| formula | theory | result | observed |
|---|---|---|---|
| C54 niobium disilicide | r2SCAN+rVV10, for its lowest face | surface energy γ 2.07 J m-2; work function 5.03 eV | NbSi2 (P6222): work function = 4.34 eV |
| Ga in +0.5% strained Si(001) in the presence of Sb (Δμ = −0.385 eV) | VASP (PBE) | γ 0.691 J m-2; threshold chemical potential for clearing -0.922 eV; separation from the nearest phase boundary 0.52 eV; segregation energy (E_segr) -0.648 eV | - |